DFT results

[MEAM (force field)] Pt3Cu2 in R-3m: lowest zone-centre optic mode frequency (negative when imaginary) = 42.03 cm^-1
[SevenNet-0 (machine-learned potential)] Ag2GeLaSi in No. 107, +2.4% (001) biaxial strain, out-of-plane dimension fixed: lowest zone-centre optic mode frequency (negative when imaginary) = 58.51 cm^-1